| formula | symmetry | functional | result |
|---|---|---|---|
| SrB₄Se₇ | No. 31 | r2SCAN | C44 34.4 GPa; C55 40.1 GPa; C66 39.6 GPa |
| serrabrancaite (MnPO₄·H₂O) | - | r²SCAN+U | C44 37.4 GPa; C55 56.9 GPa; C66 48.0 GPa; C15 -33.2 GPa; C25 -6.4 GPa; C35 -19.4 GPa |
| Ba₂YScS₅ | No. 36 | r²SCAN+rVV10 | C11 93.6 GPa; C12 36.5 GPa; C13 38.3 GPa; C22 122 GPa; C23 34.7 GPa; C33 63.2 GPa |
| Ti2Pd4In3 | C2/m | r2SCAN | C44 28.6 GPa; C55 16.1 GPa; C66 50.4 GPa; C15 2.6 GPa; C25 -8.4 GPa; C35 -15.2 GPa |
| BaMg₅Al₂ | No. 71 | r2SCAN | C44 12.8 GPa; C55 35.0 GPa; C66 36.0 GPa |
| PtCu₂Zn₄ | No. 139 | r2SCAN | C11 199 GPa; C12 79.0 GPa; C13 115 GPa; C33 162 GPa; C44 80.8 GPa; C66 37.9 GPa |
| Ca₂Mn₂As₂N | No. 139 | r2SCAN | C11 156 GPa; C12 65.6 GPa; C13 25.9 GPa; C33 138 GPa; C44 30.8 GPa; C66 80.2 GPa |
| Fe₅(TeO₃)₆Cl₂ | No. 1 | r²SCAN+U+rVV10 | C44 41.9 GPa; C55 47.2 GPa; C66 44.1 GPa; C14 -11.6 GPa; C15 9.5 GPa; C16 9.6 GPa |